Simulation summary

Ir3S8 (R-3) was studied in DFT-PBEsol, where its unit cell volume (hexagonal axes, 33 atoms) equals 535.1 Å³. Within DFT-PBEsol, Ba2Mg2O2SeTe (P3m1) is found to have a unit cell volume (Z = 1) of 200.2 Å³. Mo2SiGe3 (Pm) was studied in DFT-r2SCAN, where its volume of the conventional unit cell (12 atoms) equals 183.7 Å³. Within DFT-r2SCAN, La2Cu2Al3 (C2/m) is found to have a cell volume V of 289.9 Å³ and a number of atoms in the cell of 14.